According to DFT-r2SCAN, Ga₂(HPO₃)₃ (P6₃/m, hexagonal) (remark: without LO-TO splitting) has a top optical phonon of 2540 cm⁻¹.

At the HSE06+SOC level, electrons in MgTi₂O₅ (Cmc2₁, orthorhombic) shows a Seebeck coefficient at 300 K (doping 1e+18 per cm³) of -673 μV/K, a Seebeck coefficient at 300 K (doping 1e+19 per cm³) of -474 μV/K, a Seebeck coefficient at 300 K (doping 1e+20 per cm³) of -278 μV/K and a Seebeck coefficient at 300 K (doping 1e+21 per cm³) of -93 μV/K.

According to DFT-r2SCAN, Cs₃TmF₆ (P-1, triclinic) has an energy of formation of -3.61 eV per atom.

At the r2SCAN+rVV10 level, ordered Sn₀.₅Ge₀.₅I₂ (P2/m, monoclinic) shows an energy above hull of 7 meV/atom, a cohesive energy of 2.63 eV/atom, a density of 5.08 g/cm³ and a formation energy with spin-orbit coupling of -0.392 eV/atom.